crystal & symmetry & theory & heat of formation [eV atom⁻¹] \\
\hline
Zr3Ni2Pd2Sb4 & Pm & DFT-r2SCAN & -0.67 \\
Cd$_3$SeTe$_2$ & P$\bar{3}$m1, No. 164 & PET-OMAD-S (machine-learned potential) & -0.32 \\
rhombohedral CsGeCl3 & R3m & optB88-vdW & -1.60 \\
Ni12Zn9Sn2Ge & Pmmm & DFT-r2SCAN & -0.21 \\
Hg$_4$Cd$_2$Te$_3$SSe$_2$ & P1, No. 1 & DFT-PBEsol & -0.27 \\
MoTi$_3$N$_4$ & P$\bar{6}$m2, No. 187 & SOGGA11 & -1.21 \\
NbFeO$_3$F & P2$_1$/m, No. 11 & r2SCAN+U & -2.65 \\
NbTlOI$_4$ & C2, No. 5 & r2SCAN+rVV10 & -1.08 \\